crystal, symmetry, theory, remark, result
ScAsSe₂Te, R3m, PET-OMat-S+D3(BJ) (machine-learned potential), -, "unit cell volume (hexagonal axes, Z = 3) 360.2 Å³"
Pt₄Co₅, I4/mmm, r2SCAN, -, unit cell volume (18 atoms) 234.4 Å³; volume per atom 13.02 Å³
Sn₂PdNa₂, I4₁/a, r2SCAN, -, unit cell volume 904.8 Å³; number of formula units Z 8; volume per atom 22.62 Å³
In₃AsS₃, Cm, PET-OMAD-S (machine-learned potential), -, unit cell volume 387.7 Å³; number of atoms in the cell 14
Sn₂Sb₂Te₅, P-3m1, optB86b-vdW, -, unit cell volume (Z = 1) 291.4 Å³
LiHClBr, Cm, r2SCAN, -, unit cell volume (8 atoms) 181.6 Å³
δ-Al₃Ni₂, -, LDA, -, unit cell volume (Z = 1) 65.78 Å³
NiAu, R-3m, EAM (force field), -, unit cell volume (hexagonal axes) 85.64 Å³; number of formula units Z 3; volume per atom 14.27 Å³
Ag₂TeO₂, P2₁/m, r2SCAN+rVV10, -, unit cell volume (30 atoms) 562.5 Å³
NaAlSiTe4, I-4, r2SCAN+rVV10, -, unit cell volume (14 atoms) 460.3 Å³
Nb₂CN, P6₃/mmc, r2SCAN, -, unit cell volume (16 atoms) 178.2 Å³
B1 MgSe, -, HSE06, -, unit cell volume 163.2 Å³; number of atoms in the cell 8; volume per atom 20.40 Å³
Ag₂LiBrCl₂, Cmc2₁, r2SCAN+rVV10, -, unit cell volume (Z = 4) 569.3 Å³
AlZn₂CsTe₄, C222, r2SCAN, -, unit cell volume 1055 Å³; number of atoms in the cell 32
MnRh3Pd3P4, Amm2, PBE, -, unit cell volume 313.9 Å³; number of formula units Z 2
Au4Ga2Sn4BiSb, P-42m, PBEsol, -, unit cell volume 287.2 Å³; number of formula units Z 1
HfO2, Pbca, PBE, -, unit cell volume (24 atoms) 280.1 Å³
Cu₂NI, C2, PET-OMAD-S (machine-learned potential), -, unit cell volume (8 atoms) 154.4 Å³; volume per atom 19.30 Å³
CuSe₂O₅, P2₁/c, r2SCAN, -, unit cell volume 447.4 Å³; number of atoms in the cell 32
BaSiN2, R3m, PBE+D3(BJ), -, "unit cell volume (hexagonal axes, 12 atoms) 188.7 Å³; volume per atom 15.72 Å³"
Co₂Mn₄SiGe, P-4m2, PET-OMat-S (machine-learned potential), -, unit cell volume 91.84 Å³; number of formula units Z 1
Zr2Ti3N5, R-3m, PET-OMat-S (machine-learned potential), -, "unit cell volume (hexagonal axes, 30 atoms) 319.2 Å³; volume per atom 10.64 Å³"
NbCoMnSi₂, I-4m2, SOGGA, not the ground state, unit cell volume 128.2 Å³; number of atoms in the cell 10; volume per atom 12.82 Å³
NbTe2, R3m, HSE06+D3(BJ), -, "unit cell volume (hexagonal axes, Z = 3) 217.6 Å³; volume per atom 24.18 Å³"
Cu₂Rb₃Br₂Cl₅, I4/mmm, r2SCAN+rVV10, -, unit cell volume (24 atoms) 618.0 Å³
Zn₇Se₂Te₅, R3m, PBE, -, unit cell volume (hexagonal axes) 1168 Å³; number of formula units Z 3
NiTi₂P₂, P6₃/mmc, r2SCAN, -, unit cell volume (10 atoms) 139.0 Å³
zincblende BeSe, F-43m, SOGGA11, -, unit cell volume (Z = 4) 136.8 Å³
LiSc2In, Cmcm, PBEsol, -, unit cell volume (16 atoms) 334.8 Å³
La3BiCu2O8, P4mm, r2SCAN, -, unit cell volume (14 atoms) 199.1 Å³
ScGe, Cmcm, HSE06, -, unit cell volume 152.2 Å³; number of atoms in the cell 8; volume per atom 19.02 Å³
V3MoO6, R3, r2SCAN, doubtful, unit cell volume (hexagonal axes) 308.0 Å³; number of atoms in the cell 30